First-principles data

Compound, Symmetry, Method, Remark, Energy of formation [eV per atom], observed
Ga4 Zr3, "Cmcm, #63", r2SCAN, -, -0.65, -
Tl2PbZnF6, R-3, r2SCAN, -, -2.29, -
Li2 O4 Pb1 Rb2, "C2/m, #12", MACE-MPA-0 (machine-learned potential), -, -1.53, -
NpRu2, Fd-3m, r2SCAN, -, -0.22, -
Co2 Mo1 Nb2 Ta1, "Fmm2, #42", HSE06, -, 0.07, -
Gd2S3-type yttrium sesquioxide, -, TPSS, doubtful: it includes the strain energy of another functional's geometry, -3.58, Y2O3 (Ia-3): formation enthalpy -1907 kJ/mol (298 K)
Cd1 Pb7 Te8, "R3m, #160", AM05, doubtful: it includes the strain energy of another functional's geometry, -0.21, -
SrLuAuSTe2, Cmcm, PET-OMAD-S+D3(BJ) (machine-learned potential), -, -1.25, -